First-principles data

- cubic Pd13Te3(100) on a cubic strontium sulfide (100) substrate: r2SCAN+rVV10 (remark: this method failed a lab check: work of separation) work of separation per unit area 1.16 J/m2
- orthorhombic MgTe2O5(110) on a hexagonal InGaO3(0001) substrate: r2SCAN+rVV10 work of separation per unit area 1.58 J/m2, shortest film–substrate distance 1.90 Å, interface dipole (ID) 0.0384 eV
- cubic rubidium selenide (110) on a cubic gallium arsenide (110) substrate: r2SCAN+rVV10 work of separation per unit area 0.605 J/m2, shortest film–substrate distance 2.45 Å, interface dipole (ID) -2.71 eV
- R3m KNO3(11-20) on P42/mnm MgF2(110): r2SCAN+rVV10 work of separation per unit area 0.851 J/m2, shortest film–substrate distance 2.13 Å, interface dipole (ID) -1.80 eV